{"formula": "ZrNiGeSi", "sg": "Pmn2_1, #31", "xc": "PBEsol+DMFT", "Sommerfeld constant [mJ/(mol K²)]": 2.256}
{"formula": "TiSTe", "sg": "P-6m2, #187", "xc": "PBEsol+DMFT", "Sommerfeld constant [mJ/(mol K²)]": 4.578}
{"formula": "NiWTe", "sg": "P3m1, #156", "xc": "PBEsol+DMFT", "Sommerfeld constant [mJ/(mol K²)]": 6.654}
{"formula": "HfTaV2S8", "sg": "P2/m, #10", "case": "two-dimensional structure, 1-layer slab", "xc": "PBEsol+DMFT", "Sommerfeld constant [mJ/(mol K²)]": 62.17}
{"formula": "RhAl3", "sg": "C2/c", "xc": "PBEsol+DMFT", "Sommerfeld constant [mJ/(mol K²)]": 3.752}
{"formula": "MoP2", "sg": "Cmc21", "xc": "PBEsol+DMFT", "Sommerfeld constant [mJ/(mol K²)]": 1.419}
{"formula": "Co2NiSi6", "sg": "P-3m1, #164", "xc": "PBEsol+DMFT", "Sommerfeld constant [mJ/(mol K²)]": 5.103}
{"formula": "CuS", "sg": "Fm-3m", "xc": "PBEsol+DMFT", "Sommerfeld constant [mJ/(mol K²)]": 2.376}
{"formula": "MgRuO4Cl", "sg": "C2/m", "xc": "PBEsol+DMFT", "Sommerfeld constant [mJ/(mol K²)]": 25.060}
{"formula": "ZrTiPd2", "sg": "P4/mmm", "xc": "PBEsol+DMFT", "Sommerfeld constant [mJ/(mol K²)]": 8.680}
{"formula": "RuCoCu2(110) slab", "sg": "P4/mmm, #123", "case": "thickness t = 3.5 Å", "xc": "PBEsol+DMFT", "Sommerfeld constant [mJ/(mol K²)]": 77.92}
{"formula": "Hf2Mn", "sg": "I4/mmm, #139", "xc": "PBEsol+DMFT", "Sommerfeld constant [mJ/(mol K²)]": 14.907}